Computed values

compound & symmetry & theory & result \\
\hline
Cs$_2$AgBiCl$_6$ double perovskite & - & GGA-PBE & unit cell volume (40 atoms) 1310 Å³ \\
SrAg$_3$Ga$_2$ & No. 191 & MS1 & unit cell volume 123.7 Å³; number of formula units Z 1 \\
ZrSnSe$_4$ & No. 10 & rev-vdW-DF2 & unit cell volume (6 atoms) 155.6 Å³ \\
Li$_2$TaNbO$_6$ & No. 146 & r²SCAN & volume of the unit cell (hexagonal axes) 334.6 Å³; number of formula units Z 3; volume per atom 11.15 Å³ \\
Na$_2$PdSe$_2$ & No. 36 & vdW-DF-cx & unit cell volume (Z = 4) 450.6 Å³ \\
Cd$_3$F$_2$Br$_4$ & No. 139 & r²SCAN & volume of the unit cell (18 atoms) 541.9 Å³ \\
ordered Mg$_{0.75}$Zn$_{0.25}$O & No. 123 & GGA-PBEsol & unit cell volume (8 atoms) 75.68 Å³ \\
Pb$_3$Zr$_2$S$_7$ & No. 139 & LDA & unit cell volume 571.0 Å³; number of formula units Z 2 \\
In$_2$Al$_5$As$_6$P & No. 160 & PET-OMAD-S (machine-learned potential) & volume of the unit cell (hexagonal axes, Z = 3) 1006 Å³ \\
Ti$_5$Pb & No. 65 & GGA-PBEsol & cell volume (Z = 2) 211.8 Å³; volume per atom 17.65 Å³ \\
Ca2Cu4Se3S & Cm & r²SCAN & unit cell volume (20 atoms) 378.1 Å³; volume per atom 18.91 Å³ \\
Rh$_2$F$_{13}$ & No. 2 & r²SCAN & conventional cell volume 212.8 Å³; number of atoms in the cell 15 \\